When yttrium monoaluminate (YAlO3) (space group #167) is calculated with r2SCAN with spin–orbit coupling, the valence spin splitting is 0.00 meV, the valence spin splitting coefficient α is 0.00 eV Å, the conduction spin splitting is 0.00 meV and the conduction spin splitting coefficient α is 0.00 eV Å. When LiCa3OsO6 (space group #167) is calculated with r2SCAN and HSE06, the static dielectric constant is 15.0. We ran r2SCAN with HSE06 band edges on Ti2AlN on InGaAs2(001) (remark: this method failed a lab check: a barrier's change between two contacts on one III–V crystal; this method failed a lab check: a barrier's change between two nitrides or other such compounds on Si or Ge) and found that its electron barrier is -0.135 eV and its hole barrier is 0.654 eV. We ran r2SCAN on a (100) slab of La3Ru2Sn3 (space group #12) and found that its surface energy is 0.64 J/m². When Sb at the Ge position (Sb_Ge) in Y3CuGeS7 (space group #173) (optimal growth conditions for forming the defect) is calculated with r2SCAN with HSE06 band edges, the formation energy with Fermi level at valence band top (charge +1) is -0.14 eV, the formation energy with Fermi level at valence band top (charge 0) is 1.45 eV and the formation energy with Fermi level at valence band top (charge -1) is 3.21 eV. We ran r2SCAN on SnTcF6 (space group #148) and found that its computed band gap is 2.47 eV. We ran r2SCAN on ScCo4Sn (space group F-43m) and found that its field gradient Vzz (Sc) is 0.00 ×10²¹ V/m², its field gradient Vzz (Co) is -4.67 ×10²¹ V/m², its field gradient's asymmetry (Co) is 0.00, its quadrupole coupling size (Co) is 47.4 MHz, its highest NQR line (Co) is 10.2 MHz and its field gradient Vzz (Sn) is 0.00 ×10²¹ V/m². When a P interstitial defect (P_i) in monoclinic hafnium dioxide is calculated with the study of a defect (r2SCAN, against HSE06's band edges), the defect's formation energy in mid-gap, under the growth that favours it is 3.93 eV and the interstitial's formation energy in mid-gap, from its element is 3.93 eV.